PET-OMAD-S (machine-learned potential) gives trigonal Mg2BeP2 in P3m1 a volume of the unit cell of 87.21 Å³, a number of formula units Z of 1 and a volume per atom of 17.44 Å³.